We ran r2SCAN+U on Ni3O4 (Fd-3m) and found that its DOS at EF is 0.39 per eV per atom. We ran r2SCAN+rVV10 on Tl4Hg3O2 (C2/m) and found that its DOS at EF is 0.032 per eV per atom. We ran r²SCAN on Y4SiCBi (Cmcm) and found that its DOS at EF is 0.55 per eV per atom. When RuVAs (P-62m) is calculated with r²SCAN, the DOS at EF is 0.55 per eV per atom. We ran r²SCAN on Rh5Hf3 (Pbam) and found that its DOS at EF is 0.39 per eV per atom. We ran r²SCAN on NbSc6Te2 (P-62m) and found that its DOS at EF is 0.86 per eV per atom. We ran r²SCAN on La4PtZn3 (P4/mmm) and found that its DOS at EF is 0.87 per eV per atom. We ran r²SCAN on AlAuCuZr (P63mc) and found that its DOS at EF is 0.45 per eV per atom. We ran r²SCAN on PaMn4HgS8 (R3m) and found that its DOS at EF is 0.30 per eV per atom. We ran r²SCAN on TiCaAs2 (R-3m) and found that its DOS at EF is 0.20 per eV per atom. When CoZr4Si (P4/mcc) is calculated with r²SCAN, the DOS at EF is 0.89 per eV per atom. When Pd4Ce3Si4 (Immm) is calculated with r²SCAN, the DOS at EF is 0.90 per eV per atom. When U3CaP4 (Cmmm) is calculated with r²SCAN, the DOS at EF is 0.74 per eV per atom. We ran r²SCAN on Cu2Al5 (C2/c) and found that its DOS at EF is 0.24 per eV per atom. We ran r²SCAN on CoCu7Sr2Ba6O24 (Pmm2) and found that its DOS at EF is 0.35 per eV per atom. When Al2Cu3FeHf2 (P3m1) is calculated with r²SCAN, the DOS at EF is 0.44 per eV per atom. When AgMn2Ti3 (P4/mmm) is calculated with r²SCAN, the DOS at EF is 0.55 per eV per atom. When GaAg2Cl6 (C2/c) is calculated with r2SCAN+rVV10, the DOS at EF is 0.35 per eV per atom. We ran r²SCAN on Ni4Au2Sn7 (C2/m) and found that its DOS at EF is 0.34 per eV per atom. When NpPdNi2O8 (Cmmm) is calculated with r2SCAN+U, the DOS at EF is 0.16 per eV per atom. When RuV2 (I4/mmm) is calculated with r²SCAN, the DOS at EF is 0.67 per eV per atom. We ran r²SCAN on Zn4AgSc (P6/mmm) and found that its DOS at EF is 0.40 per eV per atom. When ZnAu8Ti2 (C2/m) is calculated with r²SCAN, the DOS at EF is 0.43 per eV per atom. We ran r²SCAN on Pd2Ni2Ti2ZrAs4 (Pm) and found that its DOS at EF is 0.24 per eV per atom.